## TiPd3Au2 [Cmmm]
hybrid DFT (HSE06) results
unit cell volume: 188.0 Å³
number of formula units Z: 2

## tetragonal NaLiCuPS4 [I-4, tetragonal]
WC results
remark: doubtful: it relaxed to a cell whose proportions differ from the given one's by over 8%
cell volume (16 atoms): 309.2 Å³
volume per atom: 19.33 Å³

## RhPdZnGa [P4mm]
PET-OMat-S (machine-learned potential) results
unit cell volume (Z = 1): 56.97 Å³

## Rb2TaCl6 [Fm-3m]
DFT (r2SCAN) results
unit-cell volume (Z = 4): 1011 Å³
volume per atom: 28.09 Å³

## rock-salt cadmium sulfide
DFT (r2SCAN) results
unit cell volume: 162.8 Å³
number of atoms in the cell: 8

## monoclinic PtNi3SiGe3 [Pm, monoclinic]
PET-OMat-S (machine-learned potential) results
unit-cell volume (Z = 1): 113.2 Å³

## Cu2CdSn [P-6m2]
PET-MAD-S 1.6 (machine-learned potential) results
cell volume V: 73.41 Å³
number of atoms in the cell: 4
volume per atom: 18.35 Å³

## cubic Ni2ZrAl [Fm-3m, cubic]
B3LYP results
conventional cell volume: 232.2 Å³
number of formula units Z: 4